First-principles data

PBE+D3(BJ) run on O3PV, 2D form, bilayer, 180° twist, O on top of O (remark: doubtful: the cells may be in different spin or electronic states, so their differences needn't come from the stated change) finished: interlayer binding energy of the bilayer = -0.881 J m-2
r2SCAN+rVV10 run on Cl6CoIr (#22), (111) surface plane, treated as non-magnetic (remark: may be polar) finished: γ_surf = 0.43 J m-2